At the r2SCAN level, LiErS2 (space group R-3m) shows a unit cell volume (hexagonal axes) of 238.8 Å³ and a number of atoms in the cell of 12.

According to r2SCAN+rVV10, AlF4NO (space group P4bm, #100) has a unit cell volume (14 atoms) of 152.5 Å³.

At the r2SCAN+D3(BJ)+SOC level, AsBr2Ca3I (space group P4/mmm, #123) shows a unit cell volume (7 atoms) of 215.0 Å³.

According to r2SCAN+rVV10, LiNa4Pa3Se8 (space group R-3m, #166) has a unit cell volume (hexagonal axes, 48 atoms) of 1218 Å³.

According to PET-OMAD-S (machine-learned potential), I2Li4Se2Sr (space group P4/mmm, #123) has a unit cell volume of 246.0 Å³ and a number of formula units Z of 1.

At the r2SCAN level, Cs2I6NaV (space group P-3m1, #164) shows a unit cell volume (Z = 1) of 431.9 Å³.

According to r2SCAN, GeNi2Si (space group Pmm2, #25) has a unit cell volume of 48.64 Å³ and a number of formula units Z of 1.

At the RPBE level, Si4TaW (space group P4/mmm, #123) shows a unit cell volume of 86.46 Å³ and a number of atoms in the cell of 6.

At the r2SCAN+rVV10 level, PbS (space group P4/ncc, #130) shows a unit cell volume (40 atoms) of 1059 Å³.

According to GFN1-xTB (tight binding), ZrSSe (space group P-3m1) (remark: doubtful: it relaxed to a cell whose proportions differ from the given one's by over 8%) has a unit cell volume of 137.7 Å³ and a number of formula units Z of 2.

According to r2SCAN+rVV10, Ta4ReWMn2 (space group Pmm2) has a unit cell volume (Z = 1) of 122.2 Å³.

At the PBEsol level, AlC2Cr2Ti (space group P6_3/mmc, #194) shows a unit cell volume (Z = 2) of 127.1 Å³.

At the r2SCAN+rVV10 level, TlSiTe3 (space group C2/m) shows a unit cell volume of 646.3 Å³ and a number of formula units Z of 4.

According to r2SCAN+rVV10, BiSb3Te3 (space group R3m, #160) has a unit cell volume (hexagonal axes, 21 atoms) of 690.9 Å³.

According to r2SCAN, Cu4Mg2PtRu (space group I4/mmm, #139) has a unit cell volume (16 atoms) of 216.0 Å³.

According to WC, B2 AlCo has a unit cell volume of 22.48 Å³ and a number of atoms in the cell of 2.

According to GFN1-xTB (tight binding), CoNi2RuSi8 (space group R-3m, #166) has a unit cell volume (hexagonal axes) of 537.3 Å³, a number of atoms in the cell of 36 and a volume per atom of 14.92 Å³.

According to HSE06, Ba2NbO6Tl (space group I4/m, #87) has a unit cell volume of 295.6 Å³ and a number of formula units Z of 2.

According to r2SCAN, Al12Zn (space group P6_3/m, #176) has a unit cell volume (Z = 4) of 826.8 Å³.

At the MACE-MPA-0 (machine-learned potential) level, LaOS2Sc (space group P4/nmm, #129) shows a unit cell volume of 205.5 Å³ and a number of formula units Z of 2.

According to MACE-MPA-0 (machine-learned potential), Nb2O8RuTi (space group C222, #21) has a unit cell volume of 301.4 Å³ and a number of formula units Z of 2.

At the PET-OMat-S (machine-learned potential) level, CoIr2Ru2 (space group R3m, #160) shows a unit cell volume (hexagonal axes, Z = 3) of 204.1 Å³ and a volume per atom of 13.60 Å³.

At the r2SCAN level, C14 Laves phase NbFe2 (space group P63/mmc) shows a unit cell volume of 164.6 Å³, a number of atoms in the cell of 12 and a volume per atom of 13.72 Å³.

According to PBE, cubic Cl3CsPb (space group Pm-3m, #221) has a unit cell volume (Z = 1) of 188.0 Å³ and a volume per atom of 37.60 Å³.

At the r2SCAN+U level, K3NiO4 (space group P-1, #2) shows a unit cell volume of 268.3 Å³, a number of atoms in the cell of 16 and a volume per atom of 16.77 Å³.

According to r2SCAN+U, Ti3V2W(PO4)6 (space group R3) has a unit cell volume (hexagonal axes, Z = 3) of 1346 Å³.

According to PBE+D3(BJ), O4RuW (space group P-6m2, #187) has a unit cell volume of 69.83 Å³ and a number of formula units Z of 1.

At the r2SCAN level, Nd3O12Tl3W (space group R3, #146) shows a unit cell volume (hexagonal axes) of 837.3 Å³, a number of formula units Z of 3 and a volume per atom of 14.69 Å³.

According to r2SCAN, AsNaO9W2 (space group P2_12_12_1, #19) has a unit cell volume (Z = 4) of 709.3 Å³.

At the r2SCAN level, CMn2Zn (space group R3m, #160) (remark: doubtful) shows a unit cell volume (hexagonal axes, 12 atoms) of 135.5 Å³ and a volume per atom of 11.29 Å³.

According to r2SCAN, TlCu2VO4 (space group P42/n) has a unit cell volume (16 atoms) of 310.1 Å³.

At the rev-vdW-DF2 level, Se2Si (space group C222, #21) shows a unit cell volume (Z = 2) of 150.1 Å³ and a volume per atom of 25.01 Å³.